First-principles data

ScNiRhAu (Pmmm); r2SCAN; distance to the convex hull 23 meV per atom; E<sub>coh</sub> per atom 4.99 eV/atom; electronic density of states at the Fermi level N(E<sub>F</sub>) 0.75 per eV per atom; γ<sub>bare</sub> 7.08 mJ/(mol K²); volumetric mass density 11.24 g/cm3; ΔE<sub>f</sub> with SOC -0.624 eV/atom
BaIrPtGe<sub>2</sub> (I-4m2); r2SCAN; distance to the convex hull 56 meV per atom; E<sub>coh</sub> per atom 5.24 eV/atom; electronic density of states at the Fermi level N(E<sub>F</sub>) 0.39 per eV per atom; γ<sub>bare</sub> 4.60 mJ/(mol K²); volumetric mass density 10.11 g/cm3; ΔE<sub>f</sub> with SOC -0.698 eV/atom
YCu<sub>3</sub>Pd<sub>4</sub>O<sub>12</sub> (Im-3); r²SCAN+U; distance to the convex hull 51 meV per atom; electronic density of states at the Fermi level N(E<sub>F</sub>) 0.24 per eV per atom; γ<sub>bare</sub> 11.6 mJ/(mol K²); volumetric mass density 7.09 g/cm3
Hf<sub>3</sub>WAl<sub>8</sub> (R3m); r2SCAN; distance to the convex hull 92 meV per atom; E<sub>coh</sub> per atom 4.99 eV/atom; electronic density of states at the Fermi level N(E<sub>F</sub>) 0.38 per eV per atom; γ<sub>bare</sub> 10.7 mJ/(mol K²); volumetric mass density 7.89 g/cm3; ΔE<sub>f</sub> with SOC -0.335 eV/atom
Sr<sub>6</sub>Ca<sub>5</sub> (Immm); r2SCAN; distance to the convex hull 88 meV per atom; E<sub>coh</sub> per atom 1.85 eV/atom; electronic density of states at the Fermi level N(E<sub>F</sub>) 1.08 per eV per atom; γ<sub>bare</sub> 27.9 mJ/(mol K²); volumetric mass density 2.14 g/cm3
Th2Ni3ZnSi4 (P-4m2); r2SCAN; distance to the convex hull 0.0 meV per atom; E<sub>coh</sub> per atom 5.39 eV/atom; electronic density of states at the Fermi level N(E<sub>F</sub>) 0.29 per eV per atom; γ<sub>bare</sub> 6.8 mJ/(mol K²); volumetric mass density 8.46 g/cm3; ΔE<sub>f</sub> with SOC -0.792 eV/atom
Y<sub>2</sub>Fe<sub>3</sub>Ru (P6<sub>3</sub>/mmc); r2SCAN; distance to the convex hull 77 meV per atom; E<sub>coh</sub> per atom 4.84 eV/atom; electronic density of states at the Fermi level N(E<sub>F</sub>) 0.72 per eV per atom; γ<sub>bare</sub> 10.14 mJ/(mol K²); volumetric mass density 7.21 g/cm3
FrAuTl<sub>2</sub> (Cmcm); r2SCAN; distance to the convex hull 2 meV per atom; electronic density of states at the Fermi level N(E<sub>F</sub>) 0.67 per eV per atom; γ<sub>bare</sub> 6.28 mJ/(mol K²); volumetric mass density 9.67 g/cm3; ΔE<sub>f</sub> with SOC -0.178 eV/atom